{"compound": "Mo2SSe2Te", "space_group": "No. 156", "method": "r2SCAN+rVV10", "unit cell volume [Å³]": 126.4, "number of atoms in the cell": 6}
{"compound": "rock salt ZnO", "space_group": "No. 225", "method": "PBE", "unit cell volume [Å³]": 81.13, "number of formula units Z": 4}
{"compound": "Ta-Ni compound TaNi5", "space_group": "No. 65", "method": "r²SCAN", "unit cell volume (12 atoms) [Å³]": 137.9}
{"compound": "cadmium bromide (Cd17Br32)", "space_group": "No. 148", "method": "r2SCAN+rVV10", "unit cell volume (hexagonal axes) [Å³]": 4001, "number of atoms in the cell": 147, "volume per atom [Å³]": 27.22}
{"compound": "simple cubic Ge", "space_group": "Pm-3m", "method": "PET-MAD-S 1.6 (machine-learned potential)", "unit cell volume (1 atom) [Å³]": 19.13, "volume per atom [Å³]": 19.13}
{"compound": "potassium lanthanum lead fluoride (KLaPbF6)", "space_group": "No. 143", "method": "SevenNet-0 (machine-learned potential)", "unit cell volume (9 atoms) [Å³]": 145.6}
{"compound": "zirconium tantalum silicide (Zr3Ta3Si4)", "space_group": "No. 38", "method": "PET-OMat-S (machine-learned potential)", "unit cell volume [Å³]": 343.6, "number of formula units Z": 2}
{"compound": "Ca-Sc-Pd-Sn compound Ca2ScPd4Sn3", "space_group": "No. 115", "method": "r²SCAN", "unit cell volume [Å³]": 221.8, "number of formula units Z": 1}
{"compound": "cadmium manganese telluride (CdMnTe2)", "space_group": "No. 47", "method": "PET-OMat-S (machine-learned potential)", "unit cell volume (Z = 1) [Å³]": 107.5}
{"compound": "barium tin oxide (Ba4Sn3O10)", "space_group": "No. 64", "method": "r²SCAN", "unit cell volume [Å³]": 1112, "number of formula units Z": 4}
{"compound": "Ge3C", "space_group": "Cm", "method": "GFN1-xTB (tight binding)", "unit cell volume (24 atoms) [Å³]": 437.1, "volume per atom [Å³]": 18.21}
{"compound": "Mg4Hf4Cu3AgZn4", "space_group": "No. 215", "method": "r²SCAN", "unit cell volume (16 atoms) [Å³]": 266.4}
{"compound": "cesium sodium cobalt fluoride (Cs2NaCoF6)", "space_group": "No. 166", "method": "SevenNet-l3i5 (machine-learned potential)", "unit cell volume (hexagonal axes) [Å³]": 1036, "number of atoms in the cell": 60, "volume per atom [Å³]": 17.27}
{"compound": "zirconium tantalum titanium oxide (Zr2TaTiO8)", "space_group": "No. 21", "method": "SevenNet-l3i5 (machine-learned potential)", "unit cell volume [Å³]": 331.9, "number of formula units Z": 2}
{"compound": "NbCuSiSb", "space_group": "No. 129", "method": "r2SCAN+rVV10", "unit cell volume [Å³]": 130.1, "number of formula units Z": 2}
{"compound": "double perovskite Ba2ScTaO6", "method": "PET-OMAD-S (machine-learned potential)", "unit cell volume [Å³]": 551.4, "number of atoms in the cell": 40}